DFT results

La2PdGa3 [Fmmm] by DFT (r2SCAN) → C11 64.5 GPa, C12 61.9 GPa, C13 66.0 GPa, C22 133 GPa, C23 50.6 GPa, C33 135 GPa
Mg4CuGa intermetallic [No. 97], (100) biaxial strain, ε = -1.5% by PET-MAD-S 1.6 (machine-learned potential) → minimum optical phonon frequency ω_min at the Γ point (imaginary modes negative) 120.5 cm^-1